Calculated properties

YCuP2 (I-4m2) by r²SCAN -> volume of the unit cell 140.5 Å³, number of atoms in the cell 8
NiV (Cmmm, #65) by HISS (remark: doubtful: it relaxed to a cell whose proportions differ from the given one's by over 8%) -> unit cell volume (8 atoms) 92.63 Å³, volume per atom 11.58 Å³